According to r2SCAN, SrAg2Ga3 in Cmcm has a states at the Fermi level per eV per atom of its element (Sr 4d) of 0.28, a states at the Fermi level per eV per atom of its element (Ag 4d) of 0.047, a states at the Fermi level per eV per atom of its element (Ga 4s) of 0.044 and a states at the Fermi level per eV per atom of its element (Ga 4p) of 0.22.
According to r2SCAN, Mg3RhGa in Cmcm has a states at the Fermi level per eV per atom of its element (Rh 4d) of 0.26, a states at the Fermi level per eV per atom of its element (Ga 4s) of 0.029 and a states at the Fermi level per eV per atom of its element (Ga 4p) of 0.48.
According to r2SCAN, Pt2RhAl in Fmmm has a states at the Fermi level per eV per atom of its element (Pt 5d) of 0.51, a states at the Fermi level per eV per atom of its element (Rh 4d) of 0.99 and a states at the Fermi level per eV per atom of its element (Al 3p) of 0.14.
At the r2SCAN level, Y2Cu4GeSi3 in P-4m2 shows a states at the Fermi level per eV per atom of its element (Y 4d) of 0.48, a states at the Fermi level per eV per atom of its element (Cu 3d) of 0.12, a states at the Fermi level per eV per atom of its element (Ge 4s) of 0.088, a states at the Fermi level per eV per atom of its element (Ge 4p) of 0.26 and a states at the Fermi level per eV per atom of its element (Si 3p) of 0.36.